compound  space group  method  remark  net moment per formula unit [μB]
YF3  Cmcm  HSE06  -  0.00
pyrite-type MnTe2  Pa-3  PBEsol  in its own antiferromagnetic order  0.00
Sr<sub>6</sub>Nb<sub>4</sub>O<sub>15</sub>  No. 2  r²SCAN  the magnetic order is undecided  1.93
HfV<sub>3</sub>O<sub>8</sub>  No. 47  BLYP  another spin order may be lower  3.0
Li7VO4F4  F-43m  r²SCAN  -  0.00
VZrS3Te  P3m1  LDA  another spin order may be lower  1.12
BeNH  P4/nmm  r²SCAN  -  0.00
Tc2Si  I4/mmm  r²SCAN  -  0.00
Tl<sub>2</sub>BaTe<sub>2</sub>  No. 166  r²SCAN+rVV10  -  0.00
La<sub>2</sub>Pd<sub>2</sub>Ga  No. 127  r²SCAN  -  0.00
Fe2Al5Ge3  Pmma  r²SCAN  -  0.03
Ti<sub>6</sub>PdGe  No. 200  r²SCAN  the magnetic order is undecided  0.52
Rb2NaTiF6  Immm  r²SCAN+U  -  1.0
Co<sub>4</sub>Ti<sub>3</sub>Al  No. 229  PBEsol  another spin order may be lower  2.01
MoP<sub>2</sub>  No. 62  r²SCAN  -  0.00
LiIO3  R-3  HSE06+D3  -  0.00
CaBe2Ge2-type LaIr<sub>2</sub>Si<sub>2</sub>  -  r²SCAN  -  0.00
Mn<sub>5</sub>As<sub>2</sub>Se<sub>2</sub>  No. 115  r²SCAN  the magnetic order is undecided  0.00
Gd<sub>2</sub>Au<sub>2</sub>GaBi  No. 187  PBEsol  another spin order may be lower  14.51
orthorhombic LaYO<sub>3</sub>  -  r²SCAN  -  0.00
Li<sub>4</sub>VO<sub>4</sub>  No. 82  PBEsol  another spin order may be lower  1.00
Ba2ZrTcO6  I4/mcm  r²SCAN  -  0.00
In<sub>2</sub>CrAlO<sub>6</sub>  No. 146  LDA  -  3.0
Ruddlesden-Popper Ca<sub>2</sub>LaMn<sub>2</sub>O<sub>7</sub>  No. 139  r²SCAN+U  -  7.00
CaBCl<sub>5</sub>  No. 8  r²SCAN+rVV10  -  0.00
ScFe<sub>3</sub>Rh<sub>4</sub>  No. 123  r²SCAN  -  13.33
MgFe<sub>2</sub>Pd<sub>9</sub>  No. 139  PBEsol  another spin order may be lower  8.28
AcS<sub>2</sub>  No. 14  r²SCAN  -  0.00
NpPd2Si2  I4/mmm  PBEsol+SOC  not the ground state  3.23
Fe<sub>3</sub>Cu<sub>2</sub>  No. 166  r²SCAN  not the ground state  8.35
ThCo<sub>2</sub>Sn<sub>2</sub>  No. 129  r²SCAN  -  0.00
CoNi  R-3m  N12  -  2.13